Ag4Rb2S3 [C2/m, monoclinic], P_S, Wyckoff position 4i (0.03, 0, 0.77); r2SCAN with HSE06 band edges; number of unpaired electrons in the 0 charge state: 1; number of unpaired electrons in the -1 charge state: 0.00